| formula | symmetry | functional | remark | result |
|---|---|---|---|---|
| BaNi2AsP | #129 | r²SCAN | - | net moment 0.00 μB/formula unit |
| CsErS2 | R-3m | GGA-PBEsol | other calculations of this phase find no net moment | total spin moment 3.0 μB/formula unit |
| δ-vanadium mononitride | - | OFR2 | - | total magnetic moment 0.00 μB per formula unit |
| Ni3Fe | #139 | GGA-PBEsol | - | total magnetic moment 4.46 μB per formula unit |
| MnCo3Al2 | #123 | LDA | other calculations of this phase find no net moment | total magnetic moment 4.20 μB per formula unit |
| La3RuN4S | #62 | r²SCAN | - | magnetic moment per formula unit 0.00 μB |
| W10FeAl | P3m1 | r²SCAN | - | magnetic moment 0.00 μB/formula unit |
| FeAl5 | #51 | r²SCAN | - | magnetic moment per formula unit 0.00 μB |
| Ba2OsP2 | #139 | r²SCAN | - | total magnetic moment 0.29 μB per formula unit |
| Cd4BeTe5 | R3m | r²SCAN+rVV10 | - | net moment per formula unit 0.00 μB |
| LiMg2AlF8 | P-421m | r²SCAN | - | magnetic moment per formula unit 0.00 μB |
| Li3YIn4 | I-4m2 | r²SCAN+rVV10 | - | net moment 0.00 μB/formula unit |
| NbV2C | #63 | r²SCAN | - | total spin moment per formula unit 0.00 μB |
| Ba3InP3 | #64 | r²SCAN | - | total magnetic moment 0.00 μB per formula unit |
| calcium monocarbide | #63 | r²SCAN | - | net moment per formula unit 0.00 μB |
| WOSBr6 | #1 | r²SCAN+rVV10 | - | total spin moment per formula unit 0.00 μB |